Computed values

Cs₃Co₂F₉ in C2/c
functional: r2SCAN+U
vib. free energy (50 K): 40 meV/atom
vib. free energy (100 K): 35 meV/atom
vib. free energy (200 K): 16 meV/atom
vib. free energy (298 K): -13 meV/atom
vib. free energy (600 K): -143 meV/atom
vib. free energy (1000 K): -373 meV/atom